compound  symmetry  case  expt.  functional  result
CdZnTeSe  R3m, rhombohedral  (01-18) face, half a layer of CdSe termination above ZnTe, from the bulk band edges  -  r²SCAN+rVV10  surface IP 5.56 eV
cobalt sulfarsenide  Pca2_1, orthorhombic  -  band gap 0.5 eV (cobaltite)  HSE06 hybrid DFT  theoretical smallest direct gap 2.12 eV; theoretical SOC-corrected band gap 1.74 eV
hilgardite (Ca2B5O9Cl·H2O)  Cc, monoclinic  -  density 2.69 g/cm³ (hilgardite-4M, from cell, X-ray)  r2SCAN meta-GGA  energy above the convex hull 0.0 meV/atom; atomization energy per atom 6.05 eV atom⁻¹; ρ_calc 2.70 g/cm3
Sr2Pd  I4/mcm  (101) surface, 12.7 Å film  -  r2SCAN meta-GGA  electron work function 2.58 eV
MnCoRhAl  F-43m, cubic  -  -  r2SCAN meta-GGA  nearest-neighbour Co–Al distance 2.56 Å; nearest-neighbour Mn–Co distance 2.56 Å; nearest-neighbour Mn–Rh distance 2.56 Å
bilayer CoNiSe4  -  -  -  r²SCAN+rVV10  normal stiffness Kn 127 GPa/nm; interfacial shear stiffness 21.9 GPa/nm; vertical distance between the layers' facing surface atoms 2.60 Å
Nb2TiMoC4  I-4m2, tetragonal  -  -  DFT (PBEsol)  bulk modulus B0 319 GPa
ZnMnSeS  R3m, rhombohedral  -  -  r2SCAN meta-GGA  theoretical volume deformation potential of the minimum direct band gap -3.22 eV; logarithmic volume derivative of the magnetic moment 0.18; incompressibility K 63.1 GPa